Calculated properties

In the lab, CdLu2S4 (Fd-3m) shows a density of 5.85 g/cm³ (spinel). Calculations on CdLu2S4 thiospinel with r2SCAN+rVV10 yield a density of 5.87 g/cm³, an E_hull (compound itself excluded from the hull) of -24 meV/atom and an E_coh per atom of 5.18 eV/atom. Calculations on tetragonal AlCrP2 in I-42d, no. 122 with GGA-PBE yield a density of 2.88 g/cm³, an E_hull (compound itself excluded from the hull) of 400 meV/atom, an E_coh per atom of 3.82 eV/atom and an electronic density of states at the Fermi level N(EF) of 0.36 per eV per atom. With r2SCAN meta-GGA, we obtain for hexagonal NiPtSi in P-62m, no. 189 (no spin) a density of 11.91 g/cm³, an E_coh per atom of 5.57 eV/atom and an electronic density of states at the Fermi level N(EF) of 0.205 per eV per atom. Measurements on ClTl (Fm-3m) find a density of 6.37 g/cm³ (NaCl structure). Measurements on ClTl (Pm-3m) find a cohesive energy of 121.7 kcal/mol. Calculations on cubic ClTl in Fm-3m, no. 225 with r2SCAN meta-GGA yield a density of 5.98 g/cm³, an E_hull (compound itself excluded from the hull) of 7 meV/atom and an E_coh per atom of 2.86 eV/atom. Calculations on cubic CuPd2Sb in Fm-3m, no. 225 with r2SCAN meta-GGA yield a density of 10.51 g/cm³, an E_coh per atom of 3.94 eV/atom and an electronic density of states at the Fermi level N(EF) of 0.517 per eV per atom. Calculations on tetragonal MoO6Sr2Zn with r2SCAN meta-GGA yield a density of 5.79 g/cm³, an E_hull (compound itself excluded from the hull) of 3 meV/atom and an E_coh per atom of 5.37 eV/atom. With r2SCAN meta-GGA, we obtain for Ta5Ni2C3 in I4/mmm a density of 14.10 g/cm³, an E_hull (compound itself excluded from the hull) of 115 meV/atom, an E_coh per atom of 7.69 eV/atom and an electronic density of states at the Fermi level N(EF) of 0.45 per eV per atom. With r2SCAN+U, we obtain for orthorhombic MgMoO6Se in P21212, no. 18 a density of 4.30 g/cm³ and an E_hull (compound itself excluded from the hull) of 53 meV/atom. With GGA-PBEsol, we obtain for Be4Se3S in P-43m a density of 3.907 g/cm³, a mean nearest-neighbor separation of 2.160 angstrom, a lattice constant a of 5.061 angstrom, an average bond length from Se to its 4 closest atoms of 2.213 angstrom and an average bond length from S to its 4 closest atoms of 2.129 angstrom. Calculations on orthorhombic AsBr2In3Se2 in Imm2, no. 44 with r2SCAN+rVV10 yield a density of 4.97 g/cm³, an E_hull (compound itself excluded from the hull) of 44 meV/atom and an E_coh per atom of 3.10 eV/atom. With r2SCAN meta-GGA, we obtain for TaO(PO4) in Cc a density of 5.45 g/cm³ and an E_coh per atom of 6.44 eV/atom. With GGA-PBEsol, we obtain for cubic ordered Sn0.25Si0.75C in P-43m, no. 215 a density of 4.505 g/cm³, a mean nearest-neighbor separation of 1.939 angstrom, a lattice constant a of 4.523 angstrom, an average bond length from Si to its 4 closest atoms of 1.915 angstrom and an average bond length from Sn to its 4 closest atoms of 2.104 angstrom.